Simulation summary

r2SCAN+U+rVV10 predicts that NaTl2TiI6 (P1) has an energy above the ground-state hull of 42 meV atom⁻¹, a theoretical density of 5.39 g/cm3 and a formation energy with SOC of -0.871 eV atom⁻¹. r2SCAN+rVV10 predicts that Ta$_4$S$_9$Br$_8$ (#107) has an energy above the ground-state hull of 3 meV atom⁻¹, a cohesive energy (E$_{coh}$) of 4.39 eV atom⁻¹, a theoretical density of 4.84 g/cm3 and a formation energy with SOC of -0.915 eV atom⁻¹. r2SCAN+rVV10 gives C14H10F3NO (P-1) an energy above the ground-state hull of 246 meV atom⁻¹, a cohesive energy (E$_{coh}$) of 5.22 eV atom⁻¹ and a theoretical density of 1.65 g/cm3. r2SCAN+U gives Rb2NaCrF6 (Fm-3m) an energy above the ground-state hull of 0.0 meV atom⁻¹ and a theoretical density of 4.04 g/cm3. r2SCAN+rVV10 gives Na$_3$PaSn$_2$Te$_6$ (#12) an energy above the ground-state hull of 0.0 meV atom⁻¹, a cohesive energy (E$_{coh}$) of 3.54 eV atom⁻¹, a theoretical density of 5.65 g/cm3 and a formation energy with SOC of -0.853 eV atom⁻¹. r2SCAN predicts that LiBeF$_3$ (#15) has an energy above the ground-state hull of 0.0 meV atom⁻¹, a cohesive energy (E$_{coh}$) of 4.99 eV atom⁻¹ and a theoretical density of 2.67 g/cm3. r2SCAN+rVV10 predicts that Sn$_4$TeS$_3$ (#6) has an energy above the ground-state hull of 32 meV atom⁻¹, a cohesive energy (E$_{coh}$) of 3.63 eV atom⁻¹, a theoretical density of 5.42 g/cm3 and a formation energy with SOC of -0.420 eV atom⁻¹. r2SCAN+rVV10 gives CsPrHgSe3 (Cmcm) (remark: 4f levels left out) an energy above the ground-state hull of 0.0 meV atom⁻¹, a theoretical density of 6.06 g/cm3 and a formation energy with SOC of -1.458 eV atom⁻¹. In experiments on it, the density is 6.153 g/cm³ (orthorhombic, 153 K, calculated from X-ray cell). r2SCAN+U predicts that BaScPuO$_6$ (#163) has an energy above the ground-state hull of 76 meV atom⁻¹ and a theoretical density of 5.80 g/cm3. r2SCAN+rVV10 gives RbTlCl$_2$F$_2$ (#63) an energy above the ground-state hull of 9 meV atom⁻¹, a cohesive energy (E$_{coh}$) of 3.21 eV atom⁻¹, a theoretical density of 4.38 g/cm3 and a formation energy with SOC of -1.924 eV atom⁻¹. r2SCAN+U predicts that Mn$_2$HfWO$_8$ (#65) has an energy above the ground-state hull of 52 meV atom⁻¹ and a theoretical density of 7.23 g/cm3. r2SCAN gives Ba$_2$Cu$_2$AlF$_{12}$ (#2) an energy above the ground-state hull of 0.0 meV atom⁻¹, a cohesive energy (E$_{coh}$) of 4.70 eV atom⁻¹ and a theoretical density of 4.97 g/cm3. r2SCAN predicts that pyrochlore Tm$_2$Sn$_2$O$_7$ (remark: 4f levels left out) has an energy above the ground-state hull of 0.0 meV atom⁻¹, a theoretical density of 8.36 g/cm3 and a formation energy with SOC of -2.867 eV atom⁻¹. r2SCAN predicts that Sr2ZnO2Cl2 (I4/mmm) has an energy above the ground-state hull of 11 meV atom⁻¹, a cohesive energy (E$_{coh}$) of 4.47 eV atom⁻¹ and a theoretical density of 4.52 g/cm3. r2SCAN+rVV10 gives Cu2In2Te3S (C2) an energy above the ground-state hull of 20 meV atom⁻¹, a cohesive energy (E$_{coh}$) of 3.41 eV atom⁻¹, a theoretical density of 5.86 g/cm3 and a formation energy with SOC of -0.383 eV atom⁻¹. r2SCAN+U gives LiTiP$_2$O$_7$ (#4) an energy above the ground-state hull of 0.0 meV atom⁻¹ and a theoretical density of 2.83 g/cm3.